orthorhombic HfZr$_{2}$Sb$_{3}$ (Cmcm, #63) was studied in r2SCAN meta-GGA, where its inverse volume compressibility equals 95.3 GPa. Within r2SCAN meta-GGA, tetragonal TaNi$_{4}$ (I4/m, #87) is found to have an inverse volume compressibility of 234 GPa. Within r2SCAN meta-GGA, monoclinic ZnAsF$_{5}$ (C2/c, #15) is found to have an inverse volume compressibility of 20.6 GPa. Te2SO7 (Pmn21) was studied in r2SCAN+rVV10, where its inverse volume compressibility equals 38.0 GPa. Within r2SCAN meta-GGA, Zr2WCo3 (R-3m) is found to have an inverse volume compressibility of 149 GPa. Within r2SCAN meta-GGA, orthorhombic BaSr$_{2}$ (Pnma, #62) is found to have an inverse volume compressibility of 10.6 GPa. Within r2SCAN+rVV10, AgHg2InTe4 (I-42m) is found to have an inverse volume compressibility of 43.9 GPa. CaLa4Ru (P21/m) was studied in r2SCAN meta-GGA, where its inverse volume compressibility equals 19.0 GPa. Within r2SCAN meta-GGA, hexagonal Sc$_{3}$AuC$_{2}$ (P6$_{3}$/mmc, #194) is found to have an inverse volume compressibility of 113 GPa. Within r2SCAN meta-GGA, Ca4OCl6 (P63mc) is found to have an inverse volume compressibility of 44.7 GPa. Within r2SCAN+rVV10, AgIn2AsSe2 (I-4m2) is found to have an inverse volume compressibility of 55.8 GPa. Within r2SCAN meta-GGA, orthorhombic LaBiF$_{6}$ (Amm2, #38) is found to have an inverse volume compressibility of 67.7 GPa. orthorhombic Y$_{2}$MnRu$_{2}$ (Immm, #71) was studied in r2SCAN meta-GGA, where its inverse volume compressibility equals 101 GPa. triclinic KSb$_{2}$Se$_{4}$ (P-1, #2) was studied in r2SCAN+rVV10, where its inverse volume compressibility equals 17.2 GPa. NbAuAl (P63/mmc) was studied in r2SCAN meta-GGA, where its inverse volume compressibility equals 161 GPa. Within r2SCAN+rVV10, monoclinic Sr$_{2}$SnS$_{4}$ (P2$_{1}$/m, #11) is found to have an inverse volume compressibility of 35.2 GPa.